Simulation summary

r2SCAN+rVV10 predicts that TiTa4W [P4/mmm] has a crystallographic density D_x of 15.19 g/cm3, an atomization energy per atom of 7.76 eV/atom and a density of states at the Fermi level of 0.974 per eV per atom. r2SCAN+rVV10 predicts that Ba2Bi2Sb [Immm] has a crystallographic density D_x of 7.18 g/cm3, an energy relative to competing phases of 39 meV atom⁻¹, an atomization energy per atom of 3.42 eV/atom and a density of states at the Fermi level of 0.44 per eV per atom. r2SCAN predicts that LuMnFe2Be2 [Cmmm] has a crystallographic density D_x of 7.51 g/cm3, an energy relative to competing phases of 114 meV atom⁻¹, an atomization energy per atom of 4.13 eV/atom and a density of states at the Fermi level of 0.52 per eV per atom. r2SCAN predicts that Sc4PtGa12 [Im-3m] has a crystallographic density D_x of 6.95 g/cm3, an energy relative to competing phases of 14 meV atom⁻¹, an atomization energy per atom of 3.87 eV/atom and a density of states at the Fermi level of 0.20 per eV per atom. r2SCAN+rVV10 predicts that BaCu6Si2 [P4/mmm] has a crystallographic density D_x of 6.50 g/cm3, an energy relative to competing phases of 84 meV atom⁻¹, an atomization energy per atom of 4.20 eV/atom and a density of states at the Fermi level of 0.40 per eV per atom. r2SCAN predicts that LaIr3PtBe4 [P4/nmm] has a crystallographic density D_x of 12.65 g/cm3, an atomization energy per atom of 5.80 eV/atom and a density of states at the Fermi level of 0.54 per eV per atom. r2SCAN+U predicts that CaVF6 [R-3] has a crystallographic density D_x of 2.83 g/cm3. r2SCAN gives GaNbO4 [I4_1md] a crystallographic density D_x of 5.77 g/cm3, an energy relative to competing phases of 52 meV atom⁻¹ and an atomization energy per atom of 5.95 eV/atom. r2SCAN+D4 predicts that P4N2H4S4 [P1] has a crystallographic density D_x of 1.96 g/cm3 and an energy relative to competing phases of 73 meV atom⁻¹. When CuAlS2 (I-42d) is measured, the density is 3.47 g/cm³ (chalcopyrite). r2SCAN gives chalcopyrite CuAlS2 [I-42d] a crystallographic density D_x of 3.50 g/cm3, an energy relative to competing phases of -62 meV atom⁻¹ and an atomization energy per atom of 4.32 eV/atom. r2SCAN predicts that HgTa2O6 [P4_2/mnm] has a crystallographic density D_x of 9.54 g/cm3, an energy relative to competing phases of 53 meV atom⁻¹ and an atomization energy per atom of 6.18 eV/atom. r2SCAN gives PdGe2Te4 [R-3m] a crystallographic density D_x of 6.56 g/cm3, an atomization energy per atom of 3.16 eV/atom and a density of states at the Fermi level of 0.40 per eV per atom. PBE gives CsFe2O3(OH) [P2_1] a crystallographic density D_x of 3.47 g/cm3, an energy relative to competing phases of 6 meV atom⁻¹ and an atomization energy per atom of 4.52 eV/atom. PBEsol predicts that ScPt2Si2 [C2/m] has a crystallographic density D_x of 10.02 g/cm3 and a density of states at the Fermi level of 0.32 per eV per atom. r2SCAN gives ReRh2Ir [Cmcm] a crystallographic density D_x of 17.35 g/cm3, an energy relative to competing phases of 59 meV atom⁻¹, an atomization energy per atom of 6.51 eV/atom and a density of states at the Fermi level of 0.94 per eV per atom. r2SCAN predicts that RhCuZn2 [Fm-3m] has a crystallographic density D_x of 9.56 g/cm3, an atomization energy per atom of 3.38 eV/atom and a density of states at the Fermi level of 0.39 per eV per atom.